Simulation summary

Crystal	Symmetry	measured	Method	Long-wavelength index of refraction	ion-clamped dielectric constant	Refractive index n (λ = 589 nm)	Double refraction at long wavelengths	Double refraction for 589 nm light	Abbe number (νd)
köttigite (Zn3(AsO4)2·8H2O)	-	refractive index 1.638 (koettigite, at 589 nm)	r2SCAN+rVV10 shifted to the HSE06 gap	1.65	2.73	1.67	0.034	0.034	62
Ag2NiPdF6	P-1	-	r2SCAN+U shifted to the HSE06 gap	1.79	3.21	1.84	0.066	0.086	18